DFT results

| Formula | Space group | Case | Theory | Energy in PBEsol above the mixture of its competing phases [meV per atom] |
|---|---|---|---|---|
| K$_{2}$PbHgS$_{4}$ | I$\bar{4}$2m, #121 | compare: mixture | PBEsol against the same mixture relaxed again | 95 |